Simulation summary

crystal; space group; theory; result
Hg2STe; R3m; MACE-MPA-0 (machine-learned potential); "conventional cell volume (hexagonal axes) 386.9 Å³; number of atoms in the cell 12"
LiCeAlGe2; P3m1; DFT (PBE); unit cell volume (5 atoms) 108.3 Å³
Ca2Ga3Al; Cm; DFT (PBEsol); "unit cell volume (12 atoms) 249.7 Å³; volume per atom 20.81 Å³"
InGaN2; R3m; DFT (PBEsol); "unit cell volume (hexagonal axes) 161.1 Å³; number of formula units Z 3"
TiTaSi4; F222; DFT (PBEsol); unit cell volume (Z = 4) 336.9 Å³
Ba3P2O8; R-3m; DFT (LDA); "volume of the conventional unit cell (hexagonal axes) 539.2 Å³; number of formula units Z 3; volume per atom 13.83 Å³"
NbV2Si6; C222; hybrid DFT (HSE06); "unit cell volume 236.1 Å³; number of formula units Z 2"
Cd3BiClI2; Pm; B1WC; "cell volume V 266.1 Å³; number of formula units Z 1"
Cu5Fe3S6Cl2; I-43m; DFT (r2SCAN); "volume of the unit cell (64 atoms) 1173 Å³; volume per atom 18.33 Å³"
Tb4NiCd; F-43m; DFT (PBE); "unit-cell volume 2484 Å³; number of formula units Z 16; volume per atom 25.87 Å³"
bcc Sr; -; CHGNet 0.3.0 (machine-learned potential); cell volume V (2 atoms) 108.0 Å³
CoCN2; P63/mmc; DFT (PBEsol); "unit cell volume 68.44 Å³; number of formula units Z 2"